DFT results

Calculations on IrNiCu5 (Cm) with DFT (r2SCAN) yield a unit cell volume (14 atoms) of 165.2 Å³ and a volume per atom of 11.80 Å³.
With PET-OMat-S (machine-learned potential), we obtain for Fe2ZnGe (P4/mmm) a unit cell volume (Z = 1) of 48.53 Å³ and a volume per atom of 12.13 Å³.
Calculations on Ag2ZnSiSTe3 (No. 8) with PET-MAD-S 1.6 (machine-learned potential) yield a unit cell volume of 437.8 Å³ and a number of formula units Z of 2.
Calculations on Cd3ZnSSe3 (No. 8) with Stillinger-Weber (force field) yield a unit cell volume of 409.6 Å³ and a number of formula units Z of 2.
With HSEsol, we obtain for LiNbSe2 (No. 194) a unit cell volume (Z = 2) of 139.6 Å³.
With DFT (r2SCAN), we obtain for MgSbO3 (No. 146) a unit cell volume (hexagonal axes, 30 atoms) of 351.6 Å³.
Calculations on Rb2WCl6 (No. 12) with r²SCAN+U+rVV10 yield a unit cell volume (Z = 2) of 489.2 Å³.
Calculations on La6As2SbBi3 (No. 12) with HISS yield a unit cell volume of 812.9 Å³ and a number of formula units Z of 2.
Calculations on ScZrIr2 (No. 12) with hybrid DFT (HSE06) yield a unit cell volume (8 atoms) of 136.8 Å³.
Calculations on Al2S2Te (No. 109) with DFT (r2SCAN) yield a unit cell volume (20 atoms) of 515.3 Å³.
With DFT (LDA), we obtain for VOF (No. 14) a unit cell volume of 115.6 Å³ and a number of atoms in the cell of 12.
With SevenNet-l3i5 (machine-learned potential), we obtain for CrTeMoO9 (Amm2) a unit cell volume (Z = 2) of 331.7 Å³.
Calculations on Cr3ZnB (Cmcm) with DFT (r2SCAN) yield a unit cell volume (Z = 4) of 245.6 Å³.
Calculations on ω-Fe with revTPSS yield a unit cell volume of 34.73 Å³ and a number of atoms in the cell of 3.
With DFT (PBE), we obtain for Sc4MnSi3 (No. 140) a unit cell volume of 553.6 Å³, a number of atoms in the cell of 32 and a volume per atom of 17.30 Å³.
With DFT (PBEsol), we obtain for Sc3YIn2Ga3As9 (No. 157) a unit cell volume (Z = 1) of 373.3 Å³.